Calculated properties

Sr₃MgTe₄ (#123) by r²SCAN+rVV10 -> cell volume V 277.0 Å³, number of formula units Z 1
Cd₂STe (#8) by PBE -> cell volume V 207.4 Å³, number of formula units Z 2, volume per atom 25.93 Å³
Ti₁₅TaO₃₂ (#115) by r²SCAN+U -> cell volume V (48 atoms) 555.4 Å³
Ge (#166) by SevenNet-0 (machine-learned potential) -> cell volume V (hexagonal axes) 58.61 Å³, number of atoms in the cell 3
TaW (Cmmm) by EAM (force field) -> cell volume V (4 atoms) 67.06 Å³, volume per atom 16.77 Å³
CuYTe₂ (#160) by r²SCAN+D3(BJ) -> cell volume V (hexagonal axes, Z = 3) 386.3 Å³
Zn2O (P21) by r²SCAN -> cell volume V (48 atoms) 622.6 Å³
CoSb₃ (#204) by PBEsol -> cell volume V 725.8 Å³, number of atoms in the cell 32, volume per atom 22.68 Å³
RuCoSi (P4/nmm) by LDA (remark: doubtful) -> cell volume V 70.23 Å³, number of atoms in the cell 6, volume per atom 11.71 Å³
Hf₃NbN₂ (#38) by MACE-MPA-0 (machine-learned potential) -> cell volume V 181.1 Å³, number of atoms in the cell 12, volume per atom 15.09 Å³
Ba₂In₂O₅ (#46) by r²SCAN -> cell volume V 613.2 Å³, number of formula units Z 4
Mn₃FeC₄ (#25) by MACE-MPA-0 (machine-learned potential) -> cell volume V (Z = 1) 72.46 Å³, volume per atom 9.058 Å³
BaTi₂Ir₂ (#139) by r²SCAN -> cell volume V (10 atoms) 212.8 Å³, volume per atom 21.28 Å³
CoPd₄Ni₃ (#156) by r²SCAN -> cell volume V 103.9 Å³, number of formula units Z 1
K₂MnZr₂Te₆ (#12) by r²SCAN+rVV10 -> cell volume V (22 atoms) 743.6 Å³, volume per atom 33.80 Å³
RuPt₄Zn (#123) by PET-OMat-S (machine-learned potential) -> cell volume V (Z = 1) 89.59 Å³
GaAlS₃ (#148) by PET-MAD-S 1.6 (machine-learned potential) -> cell volume V (hexagonal axes) 531.1 Å³, number of formula units Z 6
ScGaAl₂S₆ (#15) by r²SCAN -> cell volume V (Z = 4) 812.0 Å³
Ta2PdSi2 (Immm) by MACE-MPA-0 (machine-learned potential) -> cell volume V 148.5 Å³, number of atoms in the cell 10
spinel MnCr₂S₄ by SCAN -> cell volume V 1021 Å³, number of formula units Z 8
InTlSe₂ (#160) by LDA -> cell volume V (hexagonal axes) 296.0 Å³, number of formula units Z 3
RbLiMoO₄ (#173) by HSE06 -> cell volume V (14 atoms) 258.5 Å³
TaCrFe₄ (#164) by r²SCAN -> cell volume V 158.4 Å³, number of atoms in the cell 12
NbSe₂I₂ (#12) by optB86b-vdW -> cell volume V (Z = 4) 598.4 Å³, volume per atom 29.92 Å³